Task: estimate the DFT-HSE06 result for RbCdRhF$_6$ (Imma, #74).
Answer: calculated band gap 3.4 eV